Computed values

- Ca$_{2}$PI [R-3m]: hybrid DFT (HSE06) calculated band gap 2.35 eV
- WSeS [C2/m], sheet, 2 layers: r2SCAN+D3(BJ)-ATM cleavage energy 0.32 J/m²
- La3Y4Pd2Ag3 [P4/mmm]: DFT (r2SCAN) volume 25.7 Å³ per atom
- SnSi$_{5}$ [I-4m2]: DFT-LDA volume 21.5 Å³ per atom
- Ca$_{2}$ScNbO$_{6}$ [C2/m]: G₀W₀@r2SCAN (with r2SCAN's spin-orbit coupling added) calculated least direct gap by G0W0 with spin-orbit coupling 5.25 eV, calculated excess of the least direct gap over the band gap by G0W0 with spin-orbit coupling 0.05 eV
- YCoGa$_{2}$ [Cmcm]: DFT (r2SCAN) volume 17.2 Å³ per atom
- BeSnN$_{2}$ [Pna2$_{1}$]: DFT (r2SCAN) net magnetic moment 0.00 μB per atom
- Heusler YCu$_{2}$In: DFT (PBE) formation energy -0.34 eV per atom